DFT results

According to r²SCAN, GeI2 (P63mc) has a powder d of 3.27 pm/V, a largest d with pump and harmonic polarised alike of 4.81 pm/V and a Miller ratio of 0.013 pm/V. At the r²SCAN level, triclinic ZnAl$_2$TeSe$_3$ (P1, no. 1) shows a powder d of 16.9 pm/V, a largest d with pump and harmonic polarised alike of 26.0 pm/V and a Miller ratio of 0.124 pm/V. At the r²SCAN level, rhombohedral CsIO$_3$ (R3m, no. 160) shows a powder d of 5.73 pm/V, a largest d with pump and harmonic polarised alike of 7.75 pm/V and a Miller ratio of 0.545 pm/V. At the r²SCAN level, cubic Tl$_3$TaS$_4$ (I$\bar{4}$3m, no. 217) shows a powder d of 6.99 pm/V, a largest d with pump and harmonic polarised alike of 9.55 pm/V, a refractive index of 2.526 and a Miller ratio of 0.045 pm/V.